According to GGA-PBE, LiLuSi2O6 (C2/c, monoclinic) has a net magnetic moment of 0.00 μB per formula unit.
According to PBEsol+SOC, Fe5Ga (Cmmm) has a magnetic moment per formula unit of 10.77 μB.
According to r2SCAN meta-GGA, the Nb-V-W compound Nb2V2W3 (C2/m, monoclinic) has a total spin moment of 0.88 μB/formula unit.
According to r2SCAN+rVV10, the strontium yttrium telluride SrY3Te4 (I4/mmm, tetragonal) has a net moment of 0.00 μB/formula unit.